Hf6GaP2 [P-62m], (10-10) surface, 12.3 Å film
functional: HSE06
density of states N(E) averaged over approximately E$_F$ ± 0.2 eV: 0.526 states/eV per atom

O$_2$SeSnV$_4$ [P$\bar{6}$m2, hexagonal]
functional: LDA+U
density of states N(E) averaged over approximately E$_F$ ± 0.2 eV: 0.471 states/eV per atom

(10$\bar{1}$0)-oriented GaRh$_3$Sc$_2$ surface [P$\bar{3}$m1, trigonal], 11.4 Å film
functional: PBEsol
density of states N(E) averaged over approximately E$_F$ ± 0.2 eV: 0.458 states/eV per atom

MnOSr$_3$ [Pm$\bar{3}$m, cubic]
functional: vdW-DF2
density of states N(E) averaged over approximately E$_F$ ± 0.2 eV: 0.949 states/eV per atom
Hill shear modulus: 19.54 GPa
Young's modulus (Voigt–Reuss–Hill average): 49.29 GPa
C$_{11}$: 52.16 GPa
C$_{12}$: 25.46 GPa
C$_{44}$: 25.23 GPa

Nb2Fe [P-3m1]
functional: vdW-DF-cx+SOC
density of states N(E) averaged over approximately E$_F$ ± 0.2 eV: 0.786 states/eV per atom

IrMg$_3$Rh$_2$ [Cmmm, orthorhombic]
functional: r2SCAN
density of states N(E) averaged over approximately E$_F$ ± 0.2 eV: 0.626 states/eV per atom
isotropically averaged Drude plasma energy: 7.175 eV
bulk resistivity × MFP, directional mean: 7.879 10⁻¹⁶ Ω m²

Co$_3$Fe [I4/mmm, tetragonal]
functional: r2SCAN
density of states N(E) averaged over approximately E$_F$ ± 0.2 eV: 0.622 states/eV per atom
spin polarization ratio near the Fermi energy: -57.94 %
Hill shear modulus: 66.75 GPa
Young's modulus (Voigt–Reuss–Hill average): 180.2 GPa
C$_{11}$: 232.6 GPa
C$_{12}$: 191.1 GPa

Sc4As3S [Cmmm], on the lattice of Sc4P3S
functional: HISS
density of states N(E) averaged over approximately E$_F$ ± 0.2 eV: 0.165 states/eV per atom

(010)-oriented Sc$_3$SeTe surface [P2$_1$/m, monoclinic], 3.9 Å film
functional: HSE06
density of states N(E) averaged over approximately E$_F$ ± 0.2 eV: 0.390 states/eV per atom

Sc$_8$Si [I4/mmm, tetragonal]
functional: PBEsol
density of states N(E) averaged over approximately E$_F$ ± 0.2 eV: 1.709 states/eV per atom
Hill shear modulus: 30.51 GPa
Young's modulus (Voigt–Reuss–Hill average): 78.91 GPa
C$_{11}$: 102.4 GPa
C$_{12}$: 33.81 GPa
C$_{13}$: 53.56 GPa

CoPtGe4 [R-3m], (11-20) surface, 6.1 Å film
functional: r2SCAN+rVV10
density of states N(E) averaged over approximately E$_F$ ± 0.2 eV: 0.562 states/eV per atom

Al$_2$Au$_2$Y [I4/mmm, tetragonal]
functional: LDA
density of states N(E) averaged over approximately E$_F$ ± 0.2 eV: 0.500 states/eV per atom

NbPt2 [Fd-3m], on the lattice of NbCo2
functional: LDA (VWN)+SOC
density of states N(E) averaged over approximately E$_F$ ± 0.2 eV: 0.801 states/eV per atom

(010)-oriented Co$_3$Ni$_6$Pd surface [P2$_1$/m, monoclinic], 5.2 Å film
functional: HISS
density of states N(E) averaged over approximately E$_F$ ± 0.2 eV: 0.164 states/eV per atom
spin polarization ratio near the Fermi energy: 25.23 %
largest on-site spin moment: 2.516 Bohr magnetons

CHf$_2$N$_2$Ta [I4/mmm, tetragonal]
functional: HSE06
density of states N(E) averaged over approximately E$_F$ ± 0.2 eV: 0.213 states/eV per atom

Cu$_2$MgRh [I$\bar{4}$m2, tetragonal], on the lattice of MgAgCu2
functional: mTASK
density of states N(E) averaged over approximately E$_F$ ± 0.2 eV: 0.489 states/eV per atom
mean Fermi speed: 5.121 10⁵ m/s

NbPt$_2$S$_5$Se [P3m1, trigonal]
functional: rVV10
density of states N(E) averaged over approximately E$_F$ ± 0.2 eV: 0.294 states/eV per atom
Hill shear modulus: 30.35 GPa
Young's modulus (Voigt–Reuss–Hill average): 75.55 GPa
C$_{11}$: 161.5 GPa
C$_{12}$: 47.49 GPa
C$_{13}$: 25.06 GPa

CoPd2Ni4 [R3m]
functional: r2SCAN
density of states N(E) averaged over approximately E$_F$ ± 0.2 eV: 0.890 states/eV per atom
spin polarization ratio near the Fermi energy: -67.09 %
largest on-site spin moment: 2.085 Bohr magnetons

TaRhCu4 [F-43m]
functional: r2SCAN
density of states N(E) averaged over approximately E$_F$ ± 0.2 eV: 0.293 states/eV per atom
bulk resistivity × MFP, directional mean: 37.25 10⁻¹⁶ Ω m²

Ta$_5$W$_4$Zn, (101) surface slab, about 13 Å thick ({510} on the underlying cubic axes), with Nb for the outermost Ta
functional: HISS
density of states N(E) averaged over approximately E$_F$ ± 0.2 eV: 0.493 states/eV per atom

BIr [P4/nmm, tetragonal]
functional: AM05
density of states N(E) averaged over approximately E$_F$ ± 0.2 eV: 0.327 states/eV per atom
mean Fermi speed: 5.283 10⁵ m/s

(010)-oriented Ag$_2$Cu$_3$In surface [Cm, monoclinic], 4.6 Å film
functional: r2SCAN
density of states N(E) averaged over approximately E$_F$ ± 0.2 eV: 0.337 states/eV per atom

As$_2$In$_4$NP [P$\bar{4}$2m, tetragonal]
functional: PBEsol+SOC
density of states N(E) averaged over approximately E$_F$ ± 0.2 eV: 0.103 states/eV per atom

Ti2CSb [P63/mmc]
functional: r2SCAN+SOC
density of states N(E) averaged over approximately E$_F$ ± 0.2 eV: 0.668 states/eV per atom

Mo$_3$W [P2$_1$/m, monoclinic]
functional: PBEsol
density of states N(E) averaged over approximately E$_F$ ± 0.2 eV: 0.868 states/eV per atom

AuGa$_2$Mg$_4$Pt$_3$ [C2, monoclinic]
functional: PBEsol
density of states N(E) averaged over approximately E$_F$ ± 0.2 eV: 0.321 states/eV per atom

Ag$_7$Cu [Fm$\bar{3}$m, cubic], +1% biaxial strain in the (100) plane
functional: PBEsol
density of states N(E) averaged over approximately E$_F$ ± 0.2 eV: 0.274 states/eV per atom
energy difference ΔE with respect to the unstrained lattice: 1.917 meV per atom
mean in-plane normal stress in the tension-positive convention: 1.980 GPa

Nb8Cu [I4/mmm]
functional: HSE06
density of states N(E) averaged over approximately E$_F$ ± 0.2 eV: 0.854 states/eV per atom

AgAlSrZn$_2$ [Imm2, orthorhombic]
functional: vdW-DF3-opt2
density of states N(E) averaged over approximately E$_F$ ± 0.2 eV: 0.526 states/eV per atom

CuGeHf$_2$ [P4/mmm, tetragonal]
functional: HSEsol
density of states N(E) averaged over approximately E$_F$ ± 0.2 eV: 0.571 states/eV per atom
mean Fermi speed: 3.851 10⁵ m/s

La$_2$N$_2$Te$_2$Ti [I4/mmm, tetragonal], on the lattice of La2TiN2Se2
functional: LDA
density of states N(E) averaged over approximately E$_F$ ± 0.2 eV: 0.081 states/eV per atom

CoMn2Ni6 [C2/m], on the lattice of CoPd2Ni6
functional: r2SCAN
density of states N(E) averaged over approximately E$_F$ ± 0.2 eV: 0.673 states/eV per atom
spin polarization ratio near the Fermi energy: -57.00 %
largest on-site spin moment: 3.605 Bohr magnetons